Q: What does r²SCAN give for a (0001)-oriented SrBa$_{2}$TeO$_{6}$ surface (R$\bar{3}$, #148) (terminated by a half layer of Sr over Ba)?
A: The empty surface states below conduction bottom is 1.59 eV and the tensile surface stress averaged over directions is 1.4 N/m.

Task: estimate the r²SCAN result for the (102) surface of Al2AsP (I-42d) (ending in Al2AsP over Al2AsP).
Answer: empty surface states below conduction bottom 0.43 eV and tensile surface stress averaged over directions 0.6 N/m